tetragonal Bi2OSe2 (P4/nmm), temperature: 300, carriers: electrons, doping: 19 by AMSET in r²SCAN with spin-orbit coupling -> Seebeck coefficient calculated with AMSET at 300 K and an electron concentration of 10¹⁹ cm⁻³ -239 μV/K